Computed values

| Crystal | Symmetry | Theory | Result |
|---|---|---|---|
| cubic InRuSc2 | Fm-3m | GGA-PBE | cell volume (Z = 4) 308.5 Å³ |
| monoclinic In2LaNi2 | C2/m | r2SCAN+rVV10 | cell volume 202.3 Å³; number of atoms in the cell 10; volume per atom 20.23 Å³ |
| ErPdTl | P-62m | GGA-PBE | cell volume 199.8 Å³; number of atoms in the cell 9 |
| LiBaVS4 | I222 | GGA-PBE | cell volume (Z = 2) 363.9 Å³ |
| monoclinic AsPd5 | C2/m | HSE06 | cell volume (24 atoms) 360.8 Å³; volume per atom 15.03 Å³ |
| orthorhombic Ba2MnO6V | Pmm2 | CHGNet 0.3.0 (machine-learned potential) | cell volume (Z = 1) 134.8 Å³ |
| Li2CdI4 | C2/m | r²SCAN | cell volume (14 atoms) 482.6 Å³ |
| trigonal Al3BIn5N12Sc3 | P31m | GGA-PBEsol | cell volume 308.2 Å³; number of formula units Z 1 |
| tetragonal CoFeV2 | P4/mmm | GGA-PBEsol | cell volume (4 atoms) 46.05 Å³ |
| Cu2ZnSiSeS3 | Cm | r²SCAN | cell volume 298.2 Å³; number of atoms in the cell 16 |
| orthorhombic AgPdSc | Fmm2 | BEEF-vdW | cell volume 221.8 Å³; number of atoms in the cell 12 |
| rutile TiO2 | P42/mnm | rigid-ion Morse (force field) | cell volume (6 atoms) 62.80 Å³ |